Formula; Symmetry; Case; Method; Remark; Result
cesium cobalt iron sulfide (Cs₂CoFeS₄); Fddd; for T = 300 K; r²SCAN+rVV10; These force constants put the top of the spectrum at 387 cm⁻¹, where frozen waves give 444, so the fit is doubtful; "cubic anharmonic force as a percentage of the harmonic force at classical thermal displacements 24; % of heat-carrying phonon scattering from 4ph processes 10; percentage of lattice thermal conductivity from wave-like tunnelling 10"
ordered CaSe₀.₂₅S₀.₇₅; P2/c; for T = 600 K; DFT-r2SCAN; -; "cubic anharmonic force as a percentage of the harmonic force at classical thermal displacements 24; % of heat-carrying phonon scattering from 4ph processes 13"
Ni2O(SO4); C2/m; at 300 K; r²SCAN+U; -; cubic anharmonic force as a percentage of the harmonic force at classical thermal displacements 14
BaGeSiS₄; P2₁/m; for T = 300 K; r²SCAN+rVV10; -; "cubic anharmonic force as a percentage of the harmonic force at classical thermal displacements 17; % of heat-carrying phonon scattering from 4ph processes 7; percentage of lattice thermal conductivity from wave-like tunnelling 6"
SiSeS; Ima2; at 300 K; r²SCAN+rVV10; -; "cubic anharmonic force as a percentage of the harmonic force at classical thermal displacements 16; % of heat-carrying phonon scattering from 4ph processes 25; percentage of lattice thermal conductivity from wave-like tunnelling 2"
AgTaWO6; R3; at 600 K; DFT-r2SCAN; -; "cubic anharmonic force as a percentage of the harmonic force at classical thermal displacements 21; % of heat-carrying phonon scattering from 4ph processes 18; percentage of lattice thermal conductivity from wave-like tunnelling 30"
SrSO4; P6422; at 300 K; DFT-r2SCAN; -; cubic anharmonic force as a percentage of the harmonic force at classical thermal displacements 13
MnCrSb₂O₈; Cmmm; for T = 600 K; r²SCAN+U; -; "cubic anharmonic force as a percentage of the harmonic force at classical thermal displacements 19; % of heat-carrying phonon scattering from 4ph processes 7; percentage of lattice thermal conductivity from wave-like tunnelling 5"
TiTa(PO₄)₃; R3c; for T = 300 K; DFT-r2SCAN; -; cubic anharmonic force as a percentage of the harmonic force at classical thermal displacements 13
strontium gallium sulfide (Sr₂Ga₂S₅); Pbca; for T = 300 K; DFT-r2SCAN; -; "cubic anharmonic force as a percentage of the harmonic force at classical thermal displacements 18; % of heat-carrying phonon scattering from 4ph processes 6; percentage of lattice thermal conductivity from wave-like tunnelling 19"
FeGe; C2/m; at 600 K; DFT-r2SCAN; -; "cubic anharmonic force as a percentage of the harmonic force at classical thermal displacements 25; % of heat-carrying phonon scattering from 4ph processes 12; percentage of lattice thermal conductivity from wave-like tunnelling 17"
Ba2CePtO6; Fm-3m; at 600 K; DFT-r2SCAN; -; "cubic anharmonic force as a percentage of the harmonic force at classical thermal displacements 20; % of heat-carrying phonon scattering from 4ph processes 24; percentage of lattice thermal conductivity from wave-like tunnelling 17"
α-Pt₂Si; -; for T = 600 K; DFT-r2SCAN; -; "cubic anharmonic force as a percentage of the harmonic force at classical thermal displacements 24; % of heat-carrying phonon scattering from 4ph processes 27; percentage of lattice thermal conductivity from wave-like tunnelling 2"
cadmium platinum oxide (CdPt₃O₆); Cmmm; for T = 600 K; DFT-r2SCAN; -; "cubic anharmonic force as a percentage of the harmonic force at classical thermal displacements 17; % of heat-carrying phonon scattering from 4ph processes 11; percentage of lattice thermal conductivity from wave-like tunnelling 1"
kesterite-type Cu₂MgSnSe₄; -; for T = 300 K; DFT-r2SCAN; -; "cubic anharmonic force as a percentage of the harmonic force at classical thermal displacements 23; % of heat-carrying phonon scattering from 4ph processes 15; percentage of lattice thermal conductivity from wave-like tunnelling 2"
strontium gallium phosphide (Sr₃Ga₂P₄); C2/c; for T = 300 K; DFT-r2SCAN; -; "cubic anharmonic force as a percentage of the harmonic force at classical thermal displacements 19; % of heat-carrying phonon scattering from 4ph processes 11; percentage of lattice thermal conductivity from wave-like tunnelling 8"
MgO; R-3m; at 600 K; DFT-r2SCAN; -; "cubic anharmonic force as a percentage of the harmonic force at classical thermal displacements 19; % of heat-carrying phonon scattering from 4ph processes 19; percentage of lattice thermal conductivity from wave-like tunnelling 15"
barium scandium oxide (Ba₃Sc₂O₆); I4/mmm; for T = 300 K; DFT-r2SCAN; -; "cubic anharmonic force as a percentage of the harmonic force at classical thermal displacements 15; % of heat-carrying phonon scattering from 4ph processes 10; percentage of lattice thermal conductivity from wave-like tunnelling 8"
MnSiO₃; Pbcn; for T = 300 K; r²SCAN+U; -; "cubic anharmonic force as a percentage of the harmonic force at classical thermal displacements 14; % of heat-carrying phonon scattering from 4ph processes 18; percentage of lattice thermal conductivity from wave-like tunnelling 31"
PbCuAsO₄; P1̄; for T = 300 K; DFT-r2SCAN; -; "cubic anharmonic force as a percentage of the harmonic force at classical thermal displacements 17; % of heat-carrying phonon scattering from 4ph processes 14; percentage of lattice thermal conductivity from wave-like tunnelling 10"
BaGa₄Sb₂O₁₂; I4/m; for T = 300 K; DFT-r2SCAN; -; "cubic anharmonic force as a percentage of the harmonic force at classical thermal displacements 13; % of heat-carrying phonon scattering from 4ph processes 7; percentage of lattice thermal conductivity from wave-like tunnelling 10"
manganese titanium selenide (Mn₂TiSe₄); Cm; for T = 300 K; DFT-r2SCAN; -; "cubic anharmonic force as a percentage of the harmonic force at classical thermal displacements 21; % of heat-carrying phonon scattering from 4ph processes 7; percentage of lattice thermal conductivity from wave-like tunnelling 15"
calcium indium selenide (CaIn₂Se₄); Cccm; for T = 600 K; r²SCAN+rVV10; -; "cubic anharmonic force as a percentage of the harmonic force at classical thermal displacements 26; % of heat-carrying phonon scattering from 4ph processes 16; percentage of lattice thermal conductivity from wave-like tunnelling 26"
SrMn(PO₄)₂; P3̄; for T = 600 K; r²SCAN+U; -; "cubic anharmonic force as a percentage of the harmonic force at classical thermal displacements 19; % of heat-carrying phonon scattering from 4ph processes 27; percentage of lattice thermal conductivity from wave-like tunnelling 38"
ordered Ga₀.₅Al₀.₅Sb; I4̄2d; for T = 600 K; r²SCAN+rVV10; -; "cubic anharmonic force as a percentage of the harmonic force at classical thermal displacements 24; % of heat-carrying phonon scattering from 4ph processes 31; percentage of lattice thermal conductivity from wave-like tunnelling 1"
Na2Tm2B2TeO10; P21/c; at 600 K; DFT-r2SCAN; -; "cubic anharmonic force as a percentage of the harmonic force at classical thermal displacements 20; % of heat-carrying phonon scattering from 4ph processes 17; percentage of lattice thermal conductivity from wave-like tunnelling 26"
cadmium indium tin arsenide (CdIn₂SnAs₄); I4̄2m; for T = 300 K; r²SCAN+rVV10; -; "cubic anharmonic force as a percentage of the harmonic force at classical thermal displacements 19; % of heat-carrying phonon scattering from 4ph processes 24; percentage of lattice thermal conductivity from wave-like tunnelling 1"
barium niobium tungsten oxide (Ba₄Nb₂WO₁₂); R3m; for T = 600 K; DFT-r2SCAN; -; "cubic anharmonic force as a percentage of the harmonic force at classical thermal displacements 22; % of heat-carrying phonon scattering from 4ph processes 17; percentage of lattice thermal conductivity from wave-like tunnelling 51"
stannite Cu₂CdGeSe₄; I4̄2m; for T = 300 K; DFT-r2SCAN; -; "cubic anharmonic force as a percentage of the harmonic force at classical thermal displacements 22; % of heat-carrying phonon scattering from 4ph processes 19; percentage of lattice thermal conductivity from wave-like tunnelling 3"
β-CrAsO₄; -; for T = 300 K; r²SCAN+U; -; "cubic anharmonic force as a percentage of the harmonic force at classical thermal displacements 15; % of heat-carrying phonon scattering from 4ph processes 3; percentage of lattice thermal conductivity from wave-like tunnelling 2"
sodium niobium selenide (NaNbSe₂); P6₃/mmc; for T = 300 K; DFT-r2SCAN; -; "cubic anharmonic force as a percentage of the harmonic force at classical thermal displacements 16; % of heat-carrying phonon scattering from 4ph processes 8; percentage of lattice thermal conductivity from wave-like tunnelling 1"
BaYGe₄N₇; P6₃mc; for T = 300 K; DFT-r2SCAN; -; "cubic anharmonic force as a percentage of the harmonic force at classical thermal displacements 14; % of heat-carrying phonon scattering from 4ph processes 11; percentage of lattice thermal conductivity from wave-like tunnelling 4"